NpZn3As3 in R-3 / r²SCAN / abs(m_spin) on Np (SOC): 3.59 Bohr magnetons / total spin magnetic moment with spin-orbit coupling: 3.88 μB per formula unit
Ac₂MnSnS₆ in P2₁/c / r²SCAN / abs(m_spin) on Mn (SOC): 4.21 Bohr magnetons